PBEsol against the same mixture gives Ni3InGa2 (P6/mmm) (compare: mixture) a PBEsol decomposition energy ΔE_decomp (compound minus competing-phase mixture) of 6 meV per atom.